Calculated properties

| formula | space group | system | theory | remark | result |
|---|---|---|---|---|---|
| monoclinic Ni$_{2}$Al$_{5}$ | #15 | - | r²SCAN | - | theoretical bandgap energy 0.0 eV |
| Sr4BiNTe | I4mm | - | r2SCAN + SOC | The undoped crystal's own electrons and holes change the coefficient by 10 μV/K or more up to 10¹⁸ per cm³ at 900 K, and the second set's often at heavier doping and lower temperature too. Those values hang on the gap, and on giving electrons and holes the same relaxation time. r2SCAN usually makes a gap too narrow. HSE06 gives these bands a gap of 0.94 eV | intrinsic electrical conductivity in the a direction divided by the relaxation time at 600 K 0.0036 ×10¹⁸ per Ω m s; intrinsic electrical conductivity in the a direction divided by the relaxation time at 900 K 0.070 ×10¹⁸ per Ω m s; intrinsic σ/τ along c at 600 K 0.0012 ×10¹⁸ per Ω m s; intrinsic σ/τ along c at 900 K 0.023 ×10¹⁸ per Ω m s |
| orthorhombic Ca$_{2}$ZrO$_{4}$ | #55 | niobium dopant on a zirconium site | r2SCAN with HSE06 band edges | - | ZPL energy for hole capture by the 0 charge state 3.92 eV; Franck–Condon shift for hole capture at charge 0 1.21 eV; avg. phonon energy (h⁺ capture at q = 0) 67 meV; lower limit of the Huang-Rhys parameter for hole capture at q = 0 18.0; classical activation energy for non-radiative capture of a hole by the defect with charge 0 1.52 eV; vertical emission energy for radiative hole capture by the 0 state 2.71 eV |
| K2BiHCl6 | P1 | - | r2SCAN+rVV10 | - | hole band mass in a direction inclined at 25° to [001] 2.9 m₀; hole effective mass at 10° from the b axis 8.9 m₀; hole effective mass at 9° from the normal to the bc plane 17 m₀ |
| PtCu2Au | P4/mmm | - | r²SCAN | - | density of states at the Fermi level with spin-orbit coupling 0.28 per eV per atom |
| monoclinic HgGe(PO$_{4}$)$_{2}$ | #12 | - | r²SCAN | - | hole eff. mass (6° from [101]) 1.0 m₀; m$_{h}$* (∥ b) 1.4 m₀; hole eff. mass (2° from [10−1]) 6.1 m₀ |
| monoclinic SrHf(AsO$_{4}$)$_{2}$ | #12 | - | r²SCAN | - | bulk modulus K 58 GPa |
| Zr2O(AsO4)2 | C2/m | - | r²SCAN | - | elastic constant C$_{11}$ 118 GPa; elastic constant C$_{12}$ 65.3 GPa; elastic constant C$_{13}$ 20.5 GPa; elastic constant C$_{22}$ 318 GPa; elastic constant C$_{23}$ 49.9 GPa; elastic constant C$_{33}$ 126 GPa |